Crystal; Space group; Theory; Result
AgCdAsO4; Fdd2; DFT (r2SCAN); "unsigned quadrupole coupling constant (QCC) of As 23.1 MHz; highest ν_NQR(As) 11.6 MHz"
Mg2Rh3Al; Cmmm; DFT (r2SCAN); "unsigned quadrupole coupling constant (QCC) of Al 2.65 MHz; highest ν_NQR(Al) 0.794 MHz"